DFT results

Compound; Case; Theory; Remark; Number of unpaired electrons in the +1 charge state; Number of unpaired electrons in the 0 charge state
monoclinic strontium zinc tungstate; fluorine substituting for oxygen (F(O)), crystallographic site 4e, x/a = 0.31, y/b = 0.24, z/c = 0.03; r2SCAN with HSE06 band edges; "further charges may be stable; The perfect crystal gains by a distortion that a defect or a carrier set off in another calculation, so it is probably unstable at 0 K, and these numbers are for the undistorted form"; 0.00; 1